C7H15NO3 (space group #4)
functional: r2SCAN+rVV10
effective mass of electrons: 2.90 m₀

HfTiSnS6 (space group #146), 2D slab, 2 layers
functional: r2SCAN+D3(BJ)
effective mass of electrons: 0.56 m₀

LiAgPdBr6 (space group #163)
functional: r2SCAN+rVV10
effective mass of electrons: 1.30 m₀

B6P5N (space group #189)
functional: MGGAC
effective mass of electrons: 0.29 m₀

Ca2Cu2ZnO2S2 (space group #139)
functional: DFT-PBEsol
effective mass of electrons: 0.22 m₀

Na5AgCl6 (space group #12)
functional: DFT-r2SCAN
effective mass of electrons: 0.45 m₀

Rb2IBr8 (space group #2)
functional: r2SCAN+rVV10
effective mass of electrons: 8.30 m₀

CsRbGd2O4 (space group #187)
functional: DFT-r2SCAN
effective mass of electrons: 0.67 m₀

PuBr2Cl4 (space group #12)
functional: r2SCAN+rVV10
effective mass of electrons: 9.90 m₀

InAl2Sb3 (space group #44), +1.5% shear strain between [010] and [100]
functional: DFT-r2SCAN
remark: doubtful
effective mass of electrons: 0.17 m₀

KY2MnO5 (space group #71)
functional: r2SCAN+U
effective mass of electrons: 1.00 m₀

Cd(NH3)2I2 (space group C2/m)
functional: r2SCAN+rVV10
effective mass of electrons: 0.31 m₀

Rb2TaSeCl5 (space group #107)
functional: r2SCAN+rVV10
effective mass of electrons: 1.90 m₀

C8H12O2 (space group #14)
functional: r2SCAN+rVV10
effective mass of electrons: 0.90 m₀

Sn4GeS4Se6 (space group #156)
functional: r2SCAN+D3(BJ)
effective mass of electrons: 0.54 m₀

CsLaSnSe3 (space group #11)
functional: r2SCAN+rVV10
effective mass of electrons: 0.45 m₀

Na8P8O24·6H2O (space group P-1)
functional: DFT-r2SCAN
effective mass of electrons: 0.61 m₀

CaBePH (space group #156)
functional: DFT-r2SCAN
effective mass of electrons: 0.55 m₀

BaZrN2 (space group #129), +3% uniaxial strain along [001], other dimensions held
functional: r2SCAN+rVV10
effective mass of electrons: 0.33 m₀

Cs2Cu2HfSe4 (space group #21)
functional: DFT-r2SCAN
effective mass of electrons: 0.54 m₀

FrTl2NbSeS3 (space group #8)
functional: DFT-r2SCAN
effective mass of electrons: 0.74 m₀

Ba3In2O5Se (space group #123)
functional: mTASK
effective mass of electrons: 0.24 m₀

Pb2CdO2ICl (space group #8)
functional: r2SCAN+rVV10
effective mass of electrons: 0.52 m₀

BaCrO4 (barium chromate(VI)) (space group #88), -1.5% uniaxial strain along [100]
functional: TM
effective mass of electrons: 2.98 m₀